Calculated properties

Task: estimate the HISS result for AuV (P4/nmm, #129) (remark: doubtful: the cell isn't fully relaxed).
Answer: volume of the unit cell 66.39 Å³, number of formula units Z 2 and volume per atom 16.60 Å³

Q: What does HSE06 give for Nb3V2Cr (Cmmm)?
A: The unit cell volume (Z = 2) is 182.9 Å³ and the volume per atom is 15.24 Å³.

Q: What does r2SCAN give for CdIr4B3 (Pmmm, #47)?
A: The cell volume (16 atoms) is 193.9 Å³ and the volume per atom is 12.12 Å³.

Q: What does LDA give for In2Pd (Fm-3m, #225)?
A: The cell volume is 249.5 Å³ and the number of atoms in the cell is 12.